Calculated properties

With r2SCAN, we obtain for Pt2HfSn (Cmcm) a Drude plasma frequency of 4.23 eV, a square root of the mean-square Fermi velocity of 5.59 ×10⁵ m/s, an electrical resistivity times electron MFP of 16.3 ×10⁻¹⁶ Ω m², a lowest plasma frequency ωp of 3.51 eV, a maximum plasma frequency of 5.33 eV and a product of resistivity and electron mean free path along the most favourable axis of 10.5 ×10⁻¹⁶ Ω m².
Calculations on Nb6GaSn (Amm2) with r2SCAN yield a Drude plasma frequency of 2.90 eV, a square root of the mean-square Fermi velocity of 3.24 ×10⁵ m/s, an electrical resistivity times electron MFP of 20.8 ×10⁻¹⁶ Ω m², a lowest plasma frequency ωp of 2.29 eV, a maximum plasma frequency of 3.44 eV and a product of resistivity and electron mean free path along the most favourable axis of 15.0 ×10⁻¹⁶ Ω m².
Calculations on Ce3GaBr3 (Pm-3m) with r2SCAN+rVV10 yield a Drude plasma frequency of 1.76 eV, a square root of the mean-square Fermi velocity of 2.69 ×10⁵ m/s and an electrical resistivity times electron MFP of 47.2 ×10⁻¹⁶ Ω m².
With r2SCAN+rVV10, we obtain for Pr4Bi3 (I-43d) a Drude plasma frequency of 1.46 eV, a square root of the mean-square Fermi velocity of 1.72 ×10⁵ m/s, an electrical resistivity times electron MFP of 45.7 ×10⁻¹⁶ Ω m² and a current spin polarisation P of 23 %.
Calculations on Sc2Zr3Fe2 (C2/m) with r2SCAN yield a Drude plasma frequency of 2.32 eV, a square root of the mean-square Fermi velocity of 2.25 ×10⁵ m/s, an electrical resistivity times electron MFP of 22.6 ×10⁻¹⁶ Ω m², a lowest plasma frequency ωp of 1.28 eV, a maximum plasma frequency of 2.88 eV and a product of resistivity and electron mean free path along the most favourable axis of 15.5 ×10⁻¹⁶ Ω m².
With r2SCAN, we obtain for LaIrPtAl5 (Imm2) a Drude plasma frequency of 4.74 eV, a square root of the mean-square Fermi velocity of 7.14 ×10⁵ m/s, an electrical resistivity times electron MFP of 16.8 ×10⁻¹⁶ Ω m², a lowest plasma frequency ωp of 3.92 eV, a maximum plasma frequency of 5.28 eV and a product of resistivity and electron mean free path along the most favourable axis of 13.3 ×10⁻¹⁶ Ω m².
With r2SCAN, we obtain for IrCuGa (P-6m2) a Drude plasma frequency of 6.04 eV, a square root of the mean-square Fermi velocity of 7.76 ×10⁵ m/s, an electrical resistivity times electron MFP of 10.8 ×10⁻¹⁶ Ω m², a lowest plasma frequency ωp of 5.25 eV, a maximum plasma frequency of 6.40 eV and a product of resistivity and electron mean free path along the most favourable axis of 10.3 ×10⁻¹⁶ Ω m².
With r2SCAN, we obtain for TbRh2Ge2 (I4/mmm) a Drude plasma frequency of 4.06 eV, a square root of the mean-square Fermi velocity of 4.59 ×10⁵ m/s, an electrical resistivity times electron MFP of 16.2 ×10⁻¹⁶ Ω m², a lowest plasma frequency ωp of 3.41 eV, a maximum plasma frequency of 5.11 eV and a product of resistivity and electron mean free path along the most favourable axis of 11.2 ×10⁻¹⁶ Ω m².
Calculations on Cu8Al2Ge (C2/m) with r2SCAN yield a Drude plasma frequency of 7.02 eV, a square root of the mean-square Fermi velocity of 9.46 ×10⁵ m/s, an electrical resistivity times electron MFP of 9.88 ×10⁻¹⁶ Ω m², a lowest plasma frequency ωp of 6.81 eV, a maximum plasma frequency of 7.21 eV and a product of resistivity and electron mean free path along the most favourable axis of 9.59 ×10⁻¹⁶ Ω m².
With r2SCAN, we obtain for Rh4Ge3As (Pm) a Drude plasma frequency of 3.43 eV, a square root of the mean-square Fermi velocity of 4.90 ×10⁵ m/s, an electrical resistivity times electron MFP of 23.0 ×10⁻¹⁶ Ω m², a lowest plasma frequency ωp of 1.72 eV, a maximum plasma frequency of 5.11 eV and a product of resistivity and electron mean free path along the most favourable axis of 11.3 ×10⁻¹⁶ Ω m².
Calculations on Y3IrGa3Ge2 (P-62m) with r2SCAN yield a Drude plasma frequency of 2.94 eV, a square root of the mean-square Fermi velocity of 5.33 ×10⁵ m/s, an electrical resistivity times electron MFP of 31.4 ×10⁻¹⁶ Ω m², a lowest plasma frequency ωp of 2.75 eV, a maximum plasma frequency of 3.29 eV and a product of resistivity and electron mean free path along the most favourable axis of 22.2 ×10⁻¹⁶ Ω m².
Calculations on Nb2AuSn (P4/mmm) with r2SCAN yield a Drude plasma frequency of 4.49 eV, a square root of the mean-square Fermi velocity of 5.71 ×10⁵ m/s, an electrical resistivity times electron MFP of 15.9 ×10⁻¹⁶ Ω m², a lowest plasma frequency ωp of 3.49 eV, a maximum plasma frequency of 4.92 eV and a product of resistivity and electron mean free path along the most favourable axis of 14.2 ×10⁻¹⁶ Ω m².